First-principles data

formula & space group & method & remark & magnetic moment [μB per formula unit] \\
\hline
cobalt scandium selenide (Co$_{2}$Sc$_{2}$Se$_{5}$) & C2/m, No. 12 & r2SCAN+rVV10 & - & 0.00 \\
Fe2CrMn & Immm & DFT-PBEsol & - & 4.79 \\
rubidium copper chromium sulfide (RbCuCrS$_{4}$) & I$\bar{4}$, No. 82 & DFT (r2SCAN) & - & 0.00 \\
FeCo4Pt6Zn & Pmm2 & hybrid DFT (HSE06) & doubtful: the cell isn't fully relaxed; another spin order may be lower & 14.66 \\
ScMg$_{4}$O$_{4}$N & I4/mmm, No. 139 & DFT (r2SCAN) & - & 0.00 \\
intermetallic Ti$_{2}$VIr & P4/mmm, No. 123 & DFT (r2SCAN) & - & 0.00 \\
intermetallic NpAu$_{2}$ & P6/mmm, No. 191 & DFT (r2SCAN) & - & 0.00 \\
lithium plutonium zirconium sulfide (Li$_{2}$PuZr$_{2}$S$_{6}$) & C2/m, No. 12 & DFT (r2SCAN) & - & 0.00 \\
Ni2TiS3 & P63/mmc & r2SCAN+rVV10 & - & 0.00 \\
yttrium scandium oxide (YSc$_{3}$O$_{6}$) & Ia$\bar{3}$, No. 206 & HSEsol & - & 0.00 \\
intermetallic ScMnInBi$_{3}$ & P2, No. 3 & r2SCAN+rVV10 & - & 3.8 \\
scandium nickel antimonide (Sc$_{5}$Ni$_{2}$Sb) & I4/mcm, No. 140 & DFT-PBEsol & - & 0.00 \\
MnGaSn & I4mm & DFT-PBEsol & - & 0.00 \\
aluminum molybdenum oxide (Al$_{2}$MoO$_{6}$) & P4$_{2}$/mnm, No. 136 & hybrid DFT (HSE06) & - & 0.00 \\
mercury indium tin phosphide (HgIn$_{2}$SnP$_{4}$) & I$\bar{4}$, No. 82 & hybrid DFT (HSE06) & - & 0.00 \\
ScNi2 & Fd-3m & optB86b-vdW & - & 0.00 \\